## tetragonal Ag2BeGeO4 (I-4)
r²SCAN results
remark: signs depend on the cell's orientation
Pockels coefficient (r63): 4.92 pm/V
Pockels coefficient (r41): 3.33 pm/V
Pockels coefficient (r13): -1.92 pm/V
Pockels coefficient (r51): -1.06 pm/V

## Mg2PN3 (Cmc21)
r²SCAN results
remark: signs depend on the cell's orientation
Pockels coefficient (r33): -1.38 pm/V
Pockels coefficient (r13): 0.21 pm/V
Pockels coefficient (r42): -0.21 pm/V
Pockels coefficient (r23): 0.11 pm/V
Pockels coefficient (r51): 0.04 pm/V

## triclinic CdC7H2O6·3H2O (P1)
r²SCAN results
remark: signs depend on the cell's orientation
Pockels coefficient (r33): -1.55 pm/V
Pockels coefficient (r22): 1.35 pm/V
Pockels coefficient (r13): 1.25 pm/V
Pockels coefficient (r53): -0.96 pm/V
Pockels coefficient (r32): 0.88 pm/V
Pockels coefficient (r23): 0.77 pm/V

## orthorhombic KBi2CuS4 (Cmc21)
r²SCAN results
remark: signs depend on the cell's orientation
Pockels coefficient (r33): 38.3 pm/V
Pockels coefficient (r23): 7.80 pm/V
Pockels coefficient (r51): 5.13 pm/V
Pockels coefficient (r42): 1.93 pm/V
Pockels coefficient (r13): -1.34 pm/V

## tetragonal MgCdS2 (P-4m2)
r²SCAN results
remark: signs depend on the cell's orientation
Pockels coefficient (r51): -1.86 pm/V
Pockels coefficient (r13): -1.77 pm/V

## BaSrAg2Te2F2 (P4mm)
r²SCAN results
remark: signs depend on the cell's orientation
Pockels coefficient (r13): 1.44 pm/V
Pockels coefficient (r33): -0.50 pm/V
Pockels coefficient (r51): 0.19 pm/V

## monoclinic KHTeOF4 (P21)
r²SCAN results
remark: signs depend on the cell's orientation
Pockels coefficient (r32): 1.66 pm/V
Pockels coefficient (r12): 1.03 pm/V
Pockels coefficient (r43): 0.53 pm/V
Pockels coefficient (r61): -0.48 pm/V
Pockels coefficient (r22): 0.47 pm/V
Pockels coefficient (r41): 0.17 pm/V

## orthorhombic Sr2MgBiSb (Cmc21)
r²SCAN and r²SCAN+rVV10 results
remark: signs depend on the cell's orientation
Pockels coefficient (r23): 2.51 pm/V
Pockels coefficient (r42): 1.54 pm/V
Pockels coefficient (r33): 1.50 pm/V
Pockels coefficient (r13): 0.68 pm/V
Pockels coefficient (r51): -0.46 pm/V

## AsS2 (P21)
r²SCAN and r²SCAN+rVV10 results
remark: signs depend on the cell's orientation
Pockels coefficient (r22): -3.77 pm/V
Pockels coefficient (r12): -0.34 pm/V
Pockels coefficient (r32): -0.33 pm/V
Pockels coefficient (r43): -0.31 pm/V
Pockels coefficient (r61): -0.25 pm/V
Pockels coefficient (r41): 0.08 pm/V

## Mg2VN3 (Cmc21)
r²SCAN results
remark: signs depend on the cell's orientation
Pockels coefficient (r33): 3.80 pm/V
Pockels coefficient (r23): -2.62 pm/V
Pockels coefficient (r42): -1.96 pm/V
Pockels coefficient (r13): -0.89 pm/V
Pockels coefficient (r51): -0.73 pm/V

## KNaTeO3·3H2O (P31c)
r²SCAN results
remark: signs depend on the cell's orientation
Pockels coefficient (r13): 1.05 pm/V
Pockels coefficient (r33): 0.93 pm/V
Pockels coefficient (r51): 0.87 pm/V
Pockels coefficient (r11): -0.04 pm/V

## monoclinic ZnMo2O7 (P21)
r²SCAN results
remark: signs depend on the cell's orientation
Pockels coefficient (r22): -4.39 pm/V
Pockels coefficient (r43): -1.74 pm/V
Pockels coefficient (r41): -1.10 pm/V
Pockels coefficient (r12): -0.56 pm/V
Pockels coefficient (r61): -0.47 pm/V
Pockels coefficient (r52): -0.46 pm/V

## cubic TiFeRuSi (F-43m)
r²SCAN results
remark: signs depend on the cell's orientation
Pockels coefficient (r41): -0.50 pm/V

## orthorhombic Li3SbS3 (Pna21)
r²SCAN results
remark: signs depend on the cell's orientation
Pockels coefficient (r33): -1.97 pm/V
Pockels coefficient (r42): -0.65 pm/V
Pockels coefficient (r13): 0.43 pm/V
Pockels coefficient (r23): -0.41 pm/V
Pockels coefficient (r51): 0.31 pm/V

## BaBS3 (P1)
r²SCAN and r²SCAN+rVV10 results
remark: signs depend on the cell's orientation
Pockels coefficient (r22): 2.76 pm/V
Pockels coefficient (r52): 2.59 pm/V
Pockels coefficient (r42): 1.48 pm/V
Pockels coefficient (r62): 1.22 pm/V
Pockels coefficient (r12): -1.13 pm/V
Pockels coefficient (r43): -1.09 pm/V

## niocalite Ca7NbSi4O17F
r²SCAN results
remark: signs depend on the cell's orientation
Pockels coefficient (r51): 1.03 pm/V
Pockels coefficient (r11): -0.91 pm/V
Pockels coefficient (r31): -0.65 pm/V
Pockels coefficient (r53): -0.32 pm/V
Pockels coefficient (r21): -0.24 pm/V
Pockels coefficient (r23): -0.24 pm/V

## monoclinic SrSn3Se4 (Pm)
r²SCAN and r²SCAN+rVV10 results
remark: signs depend on the cell's orientation
Pockels coefficient (r33): 11.3 pm/V
Pockels coefficient (r11): -6.02 pm/V
Pockels coefficient (r62): -4.36 pm/V
Pockels coefficient (r53): -3.84 pm/V
Pockels coefficient (r31): -3.59 pm/V
Pockels coefficient (r21): -2.76 pm/V

## orthorhombic Ag2PbGeS4 (Ama2)
r²SCAN results
remark: signs depend on the cell's orientation
Pockels coefficient (r51): 15.8 pm/V
Pockels coefficient (r33): 10.2 pm/V
Pockels coefficient (r13): 5.33 pm/V
Pockels coefficient (r23): 2.47 pm/V
Pockels coefficient (r42): -2.05 pm/V

## LiY(BH4)4 (P-42m)
r²SCAN and r²SCAN+rVV10 results
remark: signs depend on the cell's orientation
Pockels coefficient (r41): -1.97 pm/V
Pockels coefficient (r63): -1.13 pm/V

## Ca2ZnAs2 (Cmc21)
r²SCAN results
remark: signs depend on the cell's orientation
Pockels coefficient (r33): 1.08 pm/V
Pockels coefficient (r23): 0.72 pm/V
Pockels coefficient (r51): -0.26 pm/V
Pockels coefficient (r13): 0.20 pm/V
Pockels coefficient (r42): -0.15 pm/V

## monoclinic Ag3PtF7 (Cm)
r²SCAN results
remark: signs depend on the cell's orientation
Pockels coefficient (r31): 3.87 pm/V
Pockels coefficient (r53): 2.93 pm/V
Pockels coefficient (r33): -2.93 pm/V
Pockels coefficient (r51): -2.18 pm/V
Pockels coefficient (r13): -1.60 pm/V
Pockels coefficient (r62): 1.26 pm/V

## rhombohedral Mg3Ga2Se6 (R3)
r²SCAN and r²SCAN+rVV10 results
remark: signs depend on the cell's orientation
Pockels coefficient (r11): -2.44 pm/V
Pockels coefficient (r33): -2.06 pm/V
Pockels coefficient (r51): 0.55 pm/V
Pockels coefficient (r13): 0.43 pm/V
Pockels coefficient (r41): 0.15 pm/V
Pockels coefficient (r22): -0.12 pm/V

## ZnIn2Te2S2 (P1)
r²SCAN and r²SCAN+rVV10 results
remark: signs depend on the cell's orientation
Pockels coefficient (r61): -0.47 pm/V
Pockels coefficient (r31): 0.37 pm/V
Pockels coefficient (r13): 0.30 pm/V
Pockels coefficient (r51): 0.19 pm/V
Pockels coefficient (r62): 0.15 pm/V
Pockels coefficient (r21): 0.04 pm/V

## orthorhombic Ba5Si2N6 (P212121)
r²SCAN results
remark: signs depend on the cell's orientation
Pockels coefficient (r63): 1.61 pm/V
Pockels coefficient (r41): 1.57 pm/V
Pockels coefficient (r52): 1.22 pm/V

## tetragonal BPSe4 (I-4)
r²SCAN results
remark: signs depend on the cell's orientation
Pockels coefficient (r41): -4.23 pm/V
Pockels coefficient (r63): -4.03 pm/V
Pockels coefficient (r13): -2.55 pm/V
Pockels coefficient (r51): -1.83 pm/V

## monoclinic Na4MgSi2Se6 (C2)
r²SCAN results
remark: signs depend on the cell's orientation
Pockels coefficient (r22): 0.40 pm/V
Pockels coefficient (r61): 0.39 pm/V
Pockels coefficient (r32): -0.35 pm/V
Pockels coefficient (r41): -0.25 pm/V
Pockels coefficient (r52): 0.22 pm/V
Pockels coefficient (r43): -0.14 pm/V

## hexagonal CsLi(NH2)2 (P6222)
r²SCAN results
remark: signs depend on the cell's orientation
Pockels coefficient (r41): 0.94 pm/V

## orthorhombic Ca4Bi6O13 (Amm2)
r²SCAN results
remark: signs depend on the cell's orientation
Pockels coefficient (r51): -5.83 pm/V
Pockels coefficient (r23): -1.16 pm/V
Pockels coefficient (r33): -1.08 pm/V
Pockels coefficient (r42): 0.97 pm/V
Pockels coefficient (r13): -0.20 pm/V

## NbSeO5 (P1)
r²SCAN and r²SCAN+rVV10 results
remark: signs depend on the cell's orientation
Pockels coefficient (r13): 7.54 pm/V
Pockels coefficient (r23): 6.96 pm/V
Pockels coefficient (r51): 4.81 pm/V
Pockels coefficient (r52): 4.52 pm/V
Pockels coefficient (r12): 4.44 pm/V
Pockels coefficient (r11): 3.92 pm/V

## monoclinic Zn3TeSe2 (Cc)
r²SCAN and r²SCAN+rVV10 results
remark: signs depend on the cell's orientation
Pockels coefficient (r33): 3.13 pm/V
Pockels coefficient (r21): 2.19 pm/V
Pockels coefficient (r62): 2.19 pm/V
Pockels coefficient (r11): -2.17 pm/V
Pockels coefficient (r42): -1.56 pm/V
Pockels coefficient (r23): -1.54 pm/V

## monoclinic GaAl3N4 (Cm)
r²SCAN results
remark: signs depend on the cell's orientation
Pockels coefficient (r51): 0.99 pm/V
Pockels coefficient (r11): 0.94 pm/V
Pockels coefficient (r13): 0.87 pm/V
Pockels coefficient (r21): -0.65 pm/V
Pockels coefficient (r33): -0.45 pm/V
Pockels coefficient (r62): -0.43 pm/V

## Bi2Cu2O2SeS (P4mm)
r²SCAN results
remark: signs depend on the cell's orientation
Pockels coefficient (r33): 4.65 pm/V
Pockels coefficient (r13): 1.84 pm/V
Pockels coefficient (r51): 1.11 pm/V